Simulation summary

Calculations on MnFe3Si4 [R3] (double counting: fixed, bands: r2scan, kelvin: 600) with r2SCAN+DMFT at 600 K with a fixed double counting yield a magnetic ions' share of the states at the poorer edge of the gap by DMFT, taken as 0 if there is no gap or a wide band sets it of 0.00 %.

Calculations on orthorhombic NiPd7Te [No. 38] (double counting: fixed, bands: r2scan, kelvin: 600) with r2SCAN+DMFT at 600 K with a fixed double counting yield a magnetic ions' share of the states at the poorer edge of the gap by DMFT, taken as 0 if there is no gap or a wide band sets it of 0.00 %.

Calculations on orthorhombic Fe6Ga6Sc [No. 71] (u: 5.6, double counting: fixed, bands: pbesol, kelvin: 600) with PBEsol+DMFT at 600 K with U = 5.6 eV and a fixed double counting yield a magnetic ions' share of the states at the poorer edge of the gap by DMFT, taken as 0 if there is no gap or a wide band sets it of 0.00 %.

With PBEsol+DMFT at 600 K with a fixed double counting, we obtain for orthorhombic FeNbTe2 [No. 53] (double counting: fixed, kelvin: 600) a magnetic ions' share of the states at the poorer edge of the gap by DMFT, taken as 0 if there is no gap or a wide band sets it of 0.00 %.

Calculations on rhombohedral AlFe6Ni2 [No. 148] (double counting: fixed, bands: r2scan, kelvin: 600) with r2SCAN+DMFT at 600 K with a fixed double counting yield a magnetic ions' share of the states at the poorer edge of the gap by DMFT, taken as 0 if there is no gap or a wide band sets it of 0.00 % and a mean lasting moment of the Fe atoms by DMFT of 1.77 μB.

Calculations on rhombohedral Ni9Ti2Zr [No. 166] with PBEsol+DMFT at 600 K with a fixed double counting yield a magnetic ions' share of the states at the poorer edge of the gap by DMFT, taken as 0 if there is no gap or a wide band sets it of 0.00 %.

Calculations on LuScCr4Si4 [P21/m] with PBEsol+DMFT at 600 K with a fixed double counting yield a magnetic ions' share of the states at the poorer edge of the gap by DMFT, taken as 0 if there is no gap or a wide band sets it of 0.00 %.

Calculations on Ti4Fe8Sn3Sb [Pm-3m] (double counting: fixed, bands: r2scan, kelvin: 600) with r2SCAN+DMFT at 600 K with a fixed double counting yield a magnetic ions' share of the states at the poorer edge of the gap by DMFT, taken as 0 if there is no gap or a wide band sets it of 0.00 %.

Calculations on tetragonal Co2Fe13Rh5 [No. 139] (double counting: fixed, bands: r2scan, kelvin: 600) with r2SCAN+DMFT at 600 K with a fixed double counting yield a magnetic ions' share of the states at the poorer edge of the gap by DMFT, taken as 0 if there is no gap or a wide band sets it of 0.00 % and a mean lasting moment of the Fe atoms by DMFT of 2.39 μB.

With PBEsol+DMFT at 600 K with a fixed double counting, we obtain for cubic Be16CoFe3Si4 [No. 215] (double counting: fixed, bands: pbesol, kelvin: 600) a magnetic ions' share of the states at the poorer edge of the gap by DMFT, taken as 0 if there is no gap or a wide band sets it of 0.00 %.

With PBEsol+DMFT at 600 K with J = 0.4 eV and a fixed double counting, we obtain for monoclinic FePtSi2 [No. 11] (j: 0.4, double counting: fixed, bands: pbesol, kelvin: 600) a magnetic ions' share of the states at the poorer edge of the gap by DMFT, taken as 0 if there is no gap or a wide band sets it of 0.00 %.

Calculations on cubic triiron silicide [No. 223] (double counting: fixed, bands: pbesol, kelvin: 600) with PBEsol+DMFT at 600 K with a fixed double counting yield a magnetic ions' share of the states at the poorer edge of the gap by DMFT, taken as 0 if there is no gap or a wide band sets it of 0.00 % and a mean lasting moment of the Fe atoms by DMFT of 1.41 μB.